Simulation summary

crystal & space group & system & method & result \\
\hline
NiPdCu2 & P4/mmm & double counting: fixed, bands: pbesol, kelvin: 600 & PBEsol+DMFT at 600 K with a fixed double counting, paramagnetic & PM-state E_gap (DMFT) 0.0 eV; DMFT mass enhancement 1.66; linear specific-heat coefficient γ (DMFT, per f.u.) 10.4 mJ/(mol K²); largest screened local moment along one axis from paramagnetic DMFT 0.35 μ_B; largest DMFT instantaneous local moment m_inst along the spin quantisation axis 0.99 μ_B \\
BaAu2ZnSn & I-4m2 & - & DFT-r2SCAN & λ_dip (reflectance) 560 nm; R_min at the reflectivity dip 59 % \\
SnRh & C2/m & - & DFT-PBEsol & N(E) within ~0.2 eV of EF 0.265 states/eV per atom; average Fermi velocity 4.435 10⁵ m/s \\
Sn3IrY & I4mm & - & DFT-r2SCAN & Y-4d N(EF) per eV per Y atom 0.33; Ir-5d N(EF) per eV per Ir atom 0.27; Sn-5s N(EF) per eV per Sn atom 0.040; Sn-5p N(EF) per eV per Sn atom 0.18 \\